Simulation summary

RbInS2 (space group I4/mcm) by r²SCAN (remark: the crystal is unstable) -> energy liberated on incorporation of O2 4.61 eV per molecule
BaAu2H (space group P-6m2), species: O2 by r²SCAN -> energy liberated on incorporation of O2 7.45 eV per molecule, gravimetric O2 uptake in the first step 3.0 %